Q: What does PET-MAD-S 1.6 (machine-learned potential) give for Cu3Sn (space group I4/mmm)?
A: The cell volume V (Z = 2) is 112.7 Å³.

Task: estimate the r2SCAN meta-GGA result for Sr2TbCu2GaO7 (space group Ima2).
Answer: cell volume V 673.4 Å³ and number of formula units Z 4

Q: What does DFT (PBE) give for Hf3Si3N8 (space group R-3m, no. 166)?
A: The cell volume V (hexagonal axes, Z = 3) is 461.0 Å³ and the volume per atom is 10.98 Å³.

Task: estimate the r2SCAN+rVV10 result for CsKSi2 (space group I41/acd).
Answer: cell volume V 2150 Å³, number of formula units Z 16 and volume per atom 33.60 Å³

Q: What does r2SCAN meta-GGA give for BaMgCu2P2 (space group P-3m1)?
A: The cell volume V is 112.4 Å³ and the number of atoms in the cell is 6.

Task: estimate the HSE06 hybrid DFT result for Cd2SiO3F2 (space group Cmc21, no. 36).
Answer: cell volume V (Z = 4) 402.6 Å³

Q: What does r2SCAN meta-GGA give for ScSn (space group Cmcm)?
A: The cell volume V is 189.9 Å³ and the number of atoms in the cell is 8.

Q: What does vdW-DF3-opt1 give for Ba4ZnCd (space group Cmmm, no. 65)?
A: The cell volume V is 500.5 Å³ and the number of formula units Z is 2.